Simulation summary

r2SCAN run on (001) BaRhIn2 surface (#63), terminated by In over BaRh finished: tensile surface stress τ averaged over in-plane directions = 0.5 N/m
r²SCAN+DMFT at 600 K with a fixed double counting run on Mn5GeB2 (I4/mcm), double counting: fixed, bands: r2scan, kelvin: 600 finished: magnetic-ion PDOS normalized to the total DOS at the poorer DMFT gap edge (0 when the gap is absent or determined by a wide band) = 0.00 %